First-principles data

When TaNb2CN2 (P3m1) is calculated with GGA-PBEsol, the minimum optical phonon frequency ω_min at the Γ point (imaginary modes negative) is 135.7 cm⁻¹, the 300 K lattice-scattering resistivity in the basal plane is 14.15 uOhm cm, the phonon-induced electrical resistivity in the c direction at 300 K is 61.85 uOhm cm, the total EPC strength λ is 0.268 and the electronic MFP λe (T = 300 K) is 7.911 nm.
We ran GGA-PBEsol on TiW2CN2 (P-6m2) and found that its minimum optical phonon frequency ω_min at the Γ point (imaginary modes negative) is 147.4 cm⁻¹, its 300 K lattice-scattering resistivity in the basal plane is 16.51 uOhm cm, its phonon-induced electrical resistivity in the c direction at 300 K is 74.38 uOhm cm, its total EPC strength λ is 0.132 and its electronic MFP λe (T = 300 K) is 13.38 nm.
When TaCo2Ag (P4/mmm) is calculated with MACE-MPA-0 (machine-learned potential), the minimum optical phonon frequency ω_min at the Γ point (imaginary modes negative) is 106.1 cm⁻¹.
We ran GGA-PBEsol on RuTaAl2 (I4/mmm) (at the lattice parameters of TiTaAl2) and found that its minimum optical phonon frequency ω_min at the Γ point (imaginary modes negative) is 91.61 cm⁻¹.
When In2ScN3 (P-3m1) is calculated with MACE-MPA-0 (machine-learned potential), the minimum optical phonon frequency ω_min at the Γ point (imaginary modes negative) is 91.65 cm⁻¹.
When ordered Si0.5Ge0.5O2 (Cmmm) (uniaxial [001] strain of +3%, laterally clamped) is calculated with GGA-PBE, the minimum optical phonon frequency ω_min at the Γ point (imaginary modes negative) is 198.8 cm⁻¹ and the orientationally averaged electronic relative permittivity εr,∞ is 4.116.
When cubic perovskite CsCaF3 (Pm-3m) (at 6 GPa) is calculated with GGA-PBEsol, the minimum optical phonon frequency ω_min at the Γ point (imaginary modes negative) is 110.7 cm⁻¹, the direction-averaged lattice contribution to the thermal conductivity at 300 K is 2.916 W/(m K) and the average κL at 300 K (isotopically pure) is 2.926 W/(m K).
When WC-type NbN (P-6m2) is calculated with r²SCAN, the minimum optical phonon frequency ω_min at the Γ point (imaginary modes negative) is 520.9 cm⁻¹.
We ran MACE-MPA-0 (machine-learned potential) on WVC2 (P-4m2) and found that its minimum optical phonon frequency ω_min at the Γ point (imaginary modes negative) is 106.2 cm⁻¹.
When B4N3As (P-6m2) is calculated with GFN1-xTB (tight binding) (remark: doubtful: it relaxed to a cell whose proportions differ from the given one's by over 8%), the minimum optical phonon frequency ω_min at the Γ point (imaginary modes negative) is -715.4 cm⁻¹.
When Ca2N (R-3m) (biaxial ε∥ = -1.5%, (0001) plane) is calculated with GGA-PBEsol, the minimum optical phonon frequency ω_min at the Γ point (imaginary modes negative) is 175.3 cm⁻¹.
When Al3P2As (P3m1) (biaxial ε∥ = +0.75%, (10-10) plane) is calculated with GGA-PBEsol, the minimum optical phonon frequency ω_min at the Γ point (imaginary modes negative) is 75.09 cm⁻¹.
We ran r²SCAN on Mo3Ag (Cmmm) and found that its minimum optical phonon frequency ω_min at the Γ point (imaginary modes negative) is 31.27 cm⁻¹.
When InAl3P2As2 (P-4m2) is calculated with GGA-PBEsol, the minimum optical phonon frequency ω_min at the Γ point (imaginary modes negative) is 55.42 cm⁻¹, the direction-averaged lattice contribution to the thermal conductivity at 300 K is 16.30 W/(m K), the κL perpendicular to c at 300 K is 19.71 W/(m K), the κL along the c axis at 300 K is 9.492 W/(m K) and the average κL at 300 K (isotopically pure) is 16.32 W/(m K).
When BeZnSeTe (P3m1) (-1.5% biaxial strain in the (0001) plane) is calculated with GGA-PBEsol, the minimum optical phonon frequency ω_min at the Γ point (imaginary modes negative) is 57.12 cm⁻¹, the direction-averaged lattice contribution to the thermal conductivity at 300 K is 22.77 W/(m K), the κL perpendicular to c at 300 K is 24.60 W/(m K), the κL along the c axis at 300 K is 19.12 W/(m K) and the average κL at 300 K (isotopically pure) is 25.11 W/(m K).
We ran optB88-vdW on L10 PtZn (P4/mmm) (at 2.5 GPa) and found that its minimum optical phonon frequency ω_min at the Γ point (imaginary modes negative) is 152.2 cm⁻¹.
We ran GGA-PBEsol on ordered Mg0.5Zn0.5Se (R-3m) and found that its minimum optical phonon frequency ω_min at the Γ point (imaginary modes negative) is 56.34 cm⁻¹.
When Ru2CoAl3 (Cmmm) is calculated with SevenNet-0 (machine-learned potential), the minimum optical phonon frequency ω_min at the Γ point (imaginary modes negative) is 84.90 cm⁻¹.
When Sc4C3 (R-3m) is calculated with GGA-PBEsol, the minimum optical phonon frequency ω_min at the Γ point (imaginary modes negative) is 101.2 cm⁻¹.
We ran PET-OMAD-S (machine-learned potential) on ordered Ge0.9Sn0.1 (R3m) and found that its minimum optical phonon frequency ω_min at the Γ point (imaginary modes negative) is 34.46 cm⁻¹.
We ran PET-OMat-S (machine-learned potential) on ZrWSi (P3m1) and found that its minimum optical phonon frequency ω_min at the Γ point (imaginary modes negative) is 132.7 cm⁻¹.
We ran LDA on ScAu2 (I4/mmm) and found that its minimum optical phonon frequency ω_min at the Γ point (imaginary modes negative) is 103.5 cm⁻¹.
We ran PET-OMAD-S (machine-learned potential) on B2 ScAg (Pm-3m) (+1% uniaxial strain along [001]) and found that its minimum optical phonon frequency ω_min at the Γ point (imaginary modes negative) is 170.1 cm⁻¹.
When TiCu (Pmma) is calculated with GGA-PBEsol, the minimum optical phonon frequency ω_min at the Γ point (imaginary modes negative) is 102.3 cm⁻¹.
When AlB2-type YB2 (P6/mmm) (biaxial ε∥ = -1.5%, (10-10) plane) is calculated with PET-MAD-S 1.6 (machine-learned potential), the minimum optical phonon frequency ω_min at the Γ point (imaginary modes negative) is 336.8 cm⁻¹.
When L12 ScAl3 (Pm-3m) (at 5 GPa) is calculated with PBE+D2, the minimum optical phonon frequency ω_min at the Γ point (imaginary modes negative) is 241.7 cm⁻¹.
We ran GGA-PBEsol on Nb3CN (R3m) and found that its minimum optical phonon frequency ω_min at the Γ point (imaginary modes negative) is 109.8 cm⁻¹, its 300 K lattice-scattering resistivity in the basal plane is 40.47 uOhm cm, its phonon-induced electrical resistivity in the c direction at 300 K is 35.10 uOhm cm, its total EPC strength λ is 0.950 and its electronic MFP λe (T = 300 K) is 2.649 nm.
We ran r²SCAN on ZrV2C3 (I4/mmm) and found that its minimum optical phonon frequency ω_min at the Γ point (imaginary modes negative) is 201.8 cm⁻¹.
We ran GGA-PBEsol on B2PSb (R3m) and found that its minimum optical phonon frequency ω_min at the Γ point (imaginary modes negative) is 146.9 cm⁻¹.
We ran GGA-PBEsol on ZB GaAs (+0.75% [110]/[001] shear strain) and found that its minimum optical phonon frequency ω_min at the Γ point (imaginary modes negative) is 266.7 cm⁻¹, its direction-averaged lattice contribution to the thermal conductivity at 300 K is 36.01 W/(m K) and its average κL at 300 K (isotopically pure) is 36.75 W/(m K). Experimentally, unstrained GaAs (F-43m) has a thermal conductivity of 0.48 W/(cm K) (rounded guide value).
When LiNO3 (R-3c) (biaxial ε∥ = +1.6%, (0001) plane) is calculated with GGA-PBEsol, the minimum optical phonon frequency ω_min at the Γ point (imaginary modes negative) is 124.9 cm⁻¹.
We ran r²SCAN on NbHfCN (P4/mmm) and found that its minimum optical phonon frequency ω_min at the Γ point (imaginary modes negative) is 171.6 cm⁻¹.